Computed values

compound & space group & system & functional & remark & result \\
\hline
Fe2TaTe3 & P21/m & evaluated at temperature T = 300 K & r²SCAN+rVV10 & - & 50% thermal conductivity accumulation frequency at 100 nm grain size 38 1/cm; 90% thermal conductivity accumulation frequency at 100 nm grain size 78 1/cm \\
HfAu3 & Pmmn & - & r²SCAN & - & elastic tensor component C44 67.3 GPa; elastic tensor component C55 42.3 GPa; elastic tensor component C66 40.3 GPa \\
La4Rh2Au & I-42d & - & r²SCAN & - & La 5d partial density of states at the Fermi level per eV per La atom 1.10; La 4f partial density of states at the Fermi level per eV per La atom 0.12; Rh 4d partial density of states at the Fermi level per eV per Rh atom 0.25; Au 5d partial density of states at the Fermi level per eV per Au atom 0.076 \\
α-magnesium sulfate & - & N_O, Wyckoff site 8g, x = 0.23, y = 0.46, z = 0.25 & r²SCAN with HSE06 band edges & further charges may be stable & PL band width W(300 K) for electron capture by the 0 state 0.93 eV \\
Ba2ErCu3O6 & P4/mmm & - & HSE06 & 4f levels left out & computed energy gap 2.41 eV \\
NaAgZr2F11 & P-1 & - & r²SCAN & - & single-axis rms displacement u_rms (Na, 0 K) 0.075 angstrom; single-axis rms displacement u_rms (Ag, 0 K) 0.039 angstrom; single-axis rms displacement u_rms (Zr, 0 K) 0.037 angstrom; single-axis rms displacement u_rms (F, 0 K) 0.074 angstrom \\
In4NPAs2 & I-4 & - & r²SCAN+D4 & - & cell volume per atom 23.7 Å³/atom \\
BaPdH2Cl8 & P-1 & - & r²SCAN+rVV10 & - & chlorine 3p occupation number per atom 5.4; centroid of the occupied Cl 3p PDOS (E_VBM = 0) -1.93 eV \\